First-principles data

Calculations on ZrCoZn2 (space group Cmcm) with r2SCAN meta-GGA yield a net spin moment of 0.00 μ_B/atom.
Calculations on La2Ni3Si2 (space group C2/m) with r2SCAN meta-GGA yield an absorptive part of the interband relative permittivity at 0.5 eV of 58, an absorptive part of the interband relative permittivity at 0.75 eV of 44, an absorptive part of the interband relative permittivity at 1 eV of 32, an absorptive part of the interband relative permittivity at 1.25 eV of 25, an absorptive part of the interband relative permittivity at 1.5 eV of 22 and an absorptive part of the interband relative permittivity at 2 eV of 19.
Calculations on La$_{4}$AsS$_{7}$ (space group P-4m2, #115) with SevenNet-0 (machine-learned potential) yield a formation energy of -1.74 eV per atom.
With r²SCAN shifted to the HSE06 gap, we obtain for Mn$_{2}$Ba$_{2}$S$_{5}$ (space group C2/m, #12) a n$_{b}$(589 nm) of 2.52, a principal refractive index at 589 nm (axis inclined 14° to c) of 2.66 and an index of refraction at 10° to the a-axis for a wavelength of 589 nm of 2.78.
Calculations on electrons as charge carriers in Al$_{2}$InAs$_{3}$ (space group Cc, #9) with HSE06 + SOC yield a highest power factor normalised by the relaxation time at 300 K of 13 ×10¹⁰ W/(m K² s), a highest power factor normalised by the relaxation time at 600 K of 43 ×10¹⁰ W/(m K² s) and a highest power factor normalised by the relaxation time at 900 K of 82 ×10¹⁰ W/(m K² s).
With r²SCAN+rVV10, we obtain for P4/mbm Nb3B2(110) on P3121 AlPO4(0001) (remark: this method failed a lab check: work of separation) a work of separation per unit area of 2.47 J m-2.
With r2SCAN meta-GGA, we obtain for HfHgF$_{6}$ (space group R-3, #148) (remark: doubtful: it relaxed to a cell whose proportions differ from the given one's by over 8%) an elastic stiffness coefficient c$_{13}$ of 13.41 GPa, an elastic stiffness coefficient c$_{33}$ of 37.15 GPa, an elastic stiffness coefficient c$_{44}$ of 20.44 GPa, a Hill-averaged Poisson ratio of 0.165, a longitudinal wave speed c$_{L}$ in a polycrystal of 1.937 km/s and a polycrystalline shear wave velocity of 1.227 km/s.
With r2SCAN meta-GGA, we obtain for Hg$_{2}$NaIO$_{6}$ (space group R-3, #148) a Na-site V$_{zz}$ of 0.149 ×10²¹ V/m², a Na-site field-gradient asymmetry parameter of 0.00, an abs(C$_{Q}$) for Na of 0.374 MHz, a maximum sodium nuclear quadrupole resonance (NQR) frequency of 0.187 MHz and an I-site field-gradient asymmetry parameter of 0.00.
Calculations on Zr$_{4}$B$_{2}$SbS (space group P-6m2, #187) with SevenNet-0 (machine-learned potential) yield a softest optical mode frequency at q = 0 (negative if unstable) of 57.47 cm⁻¹.
With r2SCAN meta-GGA, we obtain for Mg5InGa6 (space group Immm) a stiffness coefficient c$_{11}$ of 89.5 GPa, a stiffness coefficient c$_{12}$ of 35.2 GPa, a stiffness coefficient c$_{13}$ of 35.8 GPa, a stiffness coefficient c$_{22}$ of 95.7 GPa, a stiffness coefficient c$_{23}$ of 38.8 GPa and a stiffness coefficient c$_{33}$ of 81.8 GPa.
With rev-vdW-DF2, we obtain for iron pyroborate (space group P-1, #2) a spin moment of iron of 3.36 μB.
Calculations on CaYCo4 (space group F-43m) with r2SCAN meta-GGA yield an average Bader charge of Ca of 1.21 e, an average Bader charge of Y of 1.48 e and an average Bader charge of Co of -0.67 e.